MgCd5S2Te4 (P3m1) by r2SCAN => orientationally averaged effective hole mass (harmonic average) 0.320 m₀
PbGeO3 (Pmmn) by rev-vdW-DF2 => orientationally averaged effective hole mass (harmonic average) 2.006 m₀, median energy of optical transitions 6.160 eV
HfTiNi₂GaBi (Fdd2) by r2SCAN => orientationally averaged effective hole mass (harmonic average) 0.712 m₀, mixing enthalpy with respect to I-42d Hf₂Ni₂GaBi and I-42d Ti₂Ni₂GaBi 7.798 meV/atom
Cd3Sn2SSe4 (R3m) by PBEsol (remark: doubtful: the gap is so narrow that the bands may be inverted) => orientationally averaged effective hole mass (harmonic average) 0.714 m₀
Ti4CoIr3As4 (P-43m) by PBEsol => orientationally averaged effective hole mass (harmonic average) 0.513 m₀, Hill shear modulus 72.97 GPa, polycrystalline Young's modulus (Hill) 193.3 GPa, highest zone-center phonon frequency of the computed cell 316.9 cm-1, mixing enthalpy with respect to F-43m TiIrAs and F-43m TiCoAs 16.42 meV/atom, νH 0.325
ordered In₀.₅Ga₀.₅I₃ (C2) by optB86b-vdW => orientationally averaged effective hole mass (harmonic average) 1.081 m₀
CuAgO₃ (P2), m/n superlattice, m = 2, n = 2 by r2SCAN (remark: doubtful) => orientationally averaged effective hole mass (harmonic average) 3.943 m₀
AgAuCdSiS₄ (I-4) by PBEsol (remark: doubtful) => orientationally averaged effective hole mass (harmonic average) 0.767 m₀